Calculated properties

PBEsol gives Ba5Sb2OS (space group P4/mmm) an electron effective mass of 0.19 m_0. r²SCAN predicts that BeAlF5 (space group C2/c) has an electron effective mass of 0.60 m_0. r2SCAN+U predicts that HoFeO3 (space group Pnma) has an electron effective mass of 3.80 m_0. r²SCAN predicts that AlGa3Se4Te2 (space group Cm) has an electron effective mass of 0.20 m_0. r2SCAN+rVV10 gives Ca3MgTe4 (space group P4/mmm) an electron effective mass of 0.41 m_0. r²SCAN predicts that Rb3AlGa2Bi3H3 (space group R3) has an electron effective mass of 0.03 m_0. LDA gives AgAlSnTe4 (space group I-4) an electron effective mass of 0.30 m_0. r²SCAN gives half-Heusler HfIrSb an electron effective mass of 0.22 m_0. r2SCAN+rVV10 gives Tl3PrY2Se6 (space group C2/m) an electron effective mass of 0.80 m_0. PBEsol predicts that MgZn4SSe4 (space group R3m) has an electron effective mass of 0.12 m_0. r2SCAN+rVV10 gives KAlO2 (space group Pbca) (-1.6% biaxial strain in the (001) plane) an electron effective mass of 0.43 m_0. PBEsol+D3 predicts that CO2 (space group P4_2/mnm) (at 1 GPa) has an electron effective mass of 0.78 m_0. rVV10 predicts that CCl3F3Sn (space group C2/m) (remark: doubtful) has an electron effective mass of 2.03 m_0. mBEEF predicts that LaMoN3 (space group Cmcm) has an electron effective mass of 1.09 m_0. PBEsol gives GdVO4 (space group I4_1/amd) (+0.5% uniaxial strain along [110]) an electron effective mass of 1.03 m_0. r2SCAN+rVV10 predicts that MgIn2S4 (space group I-42m) has an electron effective mass of 0.24 m_0. PBEsol predicts that Rb2TaNbO6 (space group Imm2) has an electron effective mass of 0.48 m_0. r²SCAN predicts that Cu2HfSe3 (space group C2/m) has an electron effective mass of 0.75 m_0. PBEsol predicts that Hf2CN4 (space group P-3m1) has an electron effective mass of 1.06 m_0. PBEsol predicts that K5BiO5 (space group C2/m) has an electron effective mass of 0.49 m_0. r²SCAN gives α-PbF2 (space group Pnma) an electron effective mass of 0.89 m_0. r²SCAN gives CsSrHgF6 (space group Imma) an electron effective mass of 16.00 m_0. r2SCAN+rVV10 predicts that C4H2Cl2O3 (space group P-1) has an electron effective mass of 5.70 m_0. HSE06 + spin-orbit coupling gives Cu2HgIn2S5 (space group Cm) an electron effective mass of 0.13 m_0. r²SCAN predicts that Ba2GaSbO6 (space group Fm-3m) has an electron effective mass of 0.17 m_0. LDA gives SrAg2Te2 (space group I4/mmm) an electron effective mass of 0.08 m_0. r2SCAN+rVV10 predicts that RbCaScBr6 (space group P-31c) has an electron effective mass of 32.00 m_0. r2SCAN+U+rVV10 predicts that C7H10CoN2O11 (space group P-1) has an electron effective mass of 28.00 m_0. r²SCAN predicts that Li4CrNbTe2O12 (space group P1) has an electron effective mass of 0.96 m_0. r²SCAN gives Ba2GdNpO6 (space group Fm-3m) an electron effective mass of 24.00 m_0. r²SCAN gives CoAsTe (space group P2_13) an electron effective mass of 1.80 m_0. MGGAC predicts that Sr2ZnO3 (space group Immm) has an electron effective mass of 0.37 m_0.